{"formula": "ScGaN2", "sg": "P3m1", "xc": "DFT (PBEsol)", "unit cell volume [Å³]": 51.15, "number of atoms in the cell": 4}
{"formula": "LiTa3O8", "sg": "Cmmm", "xc": "hybrid DFT (HSE06)", "unit cell volume [Å³]": 274.1, "number of formula units Z": 2}
{"formula": "monoclinic CoGeIrSi3", "sg": "Cm, no. 8", "xc": "SOGGA", "volume of the conventional unit cell (Z = 2) [Å³]": 170.3}
{"formula": "cubic GaNiRuV", "sg": "F-43m, no. 216", "xc": "DFT (r2SCAN)", "unit cell volume (Z = 4) [Å³]": 205.1, "volume per atom [Å³]": 12.82}